Simulation summary

According to PBE+D3(BJ), TiBr2 [P-3m1] has a unit-cell volume (3 atoms) of 67.83 Å³.
According to revPBE, cubic lutetium dihydride has a cell volume V (12 atoms) of 128.8 Å³.
According to PBEsol, RuAl (ruthenium monoaluminide) [P4₂/mmc, No. 131] has a cell volume V (8 atoms) of 111.1 Å³ and a volume per atom of 13.88 Å³.
According to PBE+U, CoMnO₃ [C2/m, No. 12] has a unit cell volume of 217.4 Å³ and a number of atoms in the cell of 20.
According to r2SCAN+rVV10, Ba3Sr2(BO3)3Br [C2221] has a unit-cell volume of 1168 Å³, a number of formula units Z of 4 and a volume per atom of 16.22 Å³.
At the r2SCAN level, L12-ordered CoNi₃ shows a unit cell volume (4 atoms) of 42.33 Å³.
At the AM05 level, VPd2 [Immm] shows a unit cell volume of 82.72 Å³ and a number of atoms in the cell of 6.
At the rev-vdW-DF2 level, Nb2SSeTe2 [P3m1] shows a cell volume V of 142.9 Å³, a number of atoms in the cell of 6 and a volume per atom of 23.81 Å³.
At the r2SCAN level, ScHf7Os8 [I4/mmm] shows a volume of the conventional unit cell of 543.7 Å³ and a number of atoms in the cell of 32.
According to r2SCAN, CoNdSi₃ [I4mm, No. 107] has a unit cell volume (Z = 2) of 160.6 Å³ and a volume per atom of 16.06 Å³.
According to MACE-MPA-0 (machine-learned potential), AlLaO [P4/nmm, No. 129] has a cell volume V (Z = 2) of 133.0 Å³ and a volume per atom of 22.17 Å³.
According to HSE06, CaSn2O5 [Cmcm] has a unit cell volume of 453.6 Å³ and a number of formula units Z of 4.